First-principles data

According to r2SCAN+rVV10, Ba2GeSbSe5 (Cmc2_1) has a band centre from the Fermi level (filled shells, Sb 5s) of -9.26 eV, an electrons per atom (filled shells, Sb 5p) of 2.4, an electrons per atom (filled shells, Se 4p) of 4.8 and a band centre from the Fermi level (filled shells, Se 4p) of -3.18 eV.
According to r2SCAN+U+rVV10, CrIn4Br7 (C2/m) has a band centre from the Fermi level (filled shells, Br 4p) of -3.34 eV.
According to r2SCAN+rVV10, GaKSb (Pmmn) has a band centre from the Fermi level (filled shells, Sb 5s) of -9.63 eV, an electrons per atom (filled shells, Sb 5p) of 3.7 and a band centre from the Fermi level (filled shells, Sb 5p) of -3.10 eV.
According to r2SCAN, CrLa3C3 (Cmcm) has a band centre from the Fermi level (filled shells, C 2p) of -2.34 eV.
At the r2SCAN level, triclinic Mo6EuS8 shows a band centre from the Fermi level (filled shells, S 3p) of -3.79 eV.
According to r2SCAN, KCeCu2P2 (P-3m1) has a band centre from the Fermi level (filled shells, Cu 3d) of -3.27 eV, an electrons per atom (filled shells, P 3p) of 4.2 and a band centre from the Fermi level (filled shells, P 3p) of -3.03 eV.
At the r2SCAN+rVV10 level, KAmSe4 (P4/nbm) shows a band centre from the Fermi level (filled shells, Se 4p) of -2.75 eV.
According to r2SCAN, Y4C2Te (Cmcm) has a band centre from the Fermi level (filled shells, Te 5p) of -4.43 eV.
According to r2SCAN+rVV10, La8As4P3S (R-3m) has a band centre from the Fermi level (filled shells, As 4p) of -2.10 eV, an electrons per atom (filled shells, P 3p) of 3.9, a band centre from the Fermi level (filled shells, P 3p) of -2.23 eV, an electrons per atom (filled shells, S 3p) of 4.6 and a band centre from the Fermi level (filled shells, S 3p) of -4.08 eV.
According to r2SCAN+rVV10, GaBa2Sb2 (Ibam) has a band centre from the Fermi level (filled shells, Sb 5s) of -9.22 eV, an electrons per atom (filled shells, Sb 5p) of 4.3 and a band centre from the Fermi level (filled shells, Sb 5p) of -2.32 eV.
According to r2SCAN, SnLa4CSb (Cmcm) has a band centre from the Fermi level (filled shells, Sn 5p) of -1.61 eV, an electrons per atom (filled shells, C 2p) of 3.0, a band centre from the Fermi level (filled shells, C 2p) of -2.06 eV, an electrons per atom (filled shells, Sb 5s) of 1.6, a band centre from the Fermi level (filled shells, Sb 5s) of -9.36 eV and an electrons per atom (filled shells, Sb 5p) of 3.8.
At the r2SCAN+rVV10 level, AgInS2 (Pmn21) shows a band centre from the Fermi level (filled shells, S 3p) of -3.95 eV.
At the r2SCAN+rVV10 level, ScTeSe (Cmcm) shows a band centre from the Fermi level (filled shells, Se 4p) of -3.64 eV.
At the r2SCAN level, Sc2SnC (P63/mmc) shows a band centre from the Fermi level (filled shells, C 2p) of -2.19 eV.
At the r2SCAN+rVV10 level, La6As2TeS3 (C2/m) shows a band centre from the Fermi level (filled shells, As 4p) of -2.58 eV, an electrons per atom (filled shells, Te 5s) of 1.5, a band centre from the Fermi level (filled shells, Te 5s) of -12.09 eV, an electrons per atom (filled shells, Te 5p) of 4.3, a band centre from the Fermi level (filled shells, Te 5p) of -3.83 eV and an electrons per atom (filled shells, S 3p) of 4.5.
At the r2SCAN+rVV10 level, IrSn3S8 (R-3m) shows a band centre from the Fermi level (filled shells, S 3p) of -2.52 eV.